DFT results

Q: What does MACE-MPA-0 (machine-learned potential) give for CuGaO2 (space group R3m, #160)?
A: The unit-cell volume (hexagonal axes) is 151.2 Å³, the number of formula units Z is 3 and the volume per atom is 12.60 Å³.

Q: What does LDA give for RuMn (space group P4/mmm)?
A: The unit-cell volume is 23.60 Å³ and the number of atoms in the cell is 2.

Q: What does SCAN+rVV10 give for In3N2 (space group C2/m, #12)?
A: The unit-cell volume is 151.0 Å³ and the number of atoms in the cell is 10.

Q: What does r2SCAN+U give for Li2NiMn2AlO8 (space group C2/m)?
A: The unit-cell volume (28 atoms) is 263.8 Å³ and the volume per atom is 9.420 Å³.

Q: What does PBE give for δ2-MoN?
A: The unit-cell volume (4 atoms) is 40.30 Å³.

Task: estimate the HSE06 result for BaLaNb2O3N3 (space group P1).
Answer: unit-cell volume 137.4 Å³, number of atoms in the cell 10 and volume per atom 13.74 Å³

Task: estimate the PET-OMat-S (machine-learned potential) result for WNi3Cu2 (space group P4/mmm).
Answer: unit-cell volume (Z = 1) 71.97 Å³

Q: What does HSE06+D3(BJ) give for Hf3TaS6Te2 (space group C2/m, #12)?
A: The unit-cell volume is 533.8 Å³ and the number of atoms in the cell is 24.